DFT results

crystal; space group; method; spectral width of the hyperbolic regime [eV]; mean imaginary part of the interband dielectric function from 800 to 2500 nm
SnYb; P4/mmm; DFT-r2SCAN; 0.00; 39
Rh2PdSb; P4/mmm; DFT-r2SCAN; 0.00; 43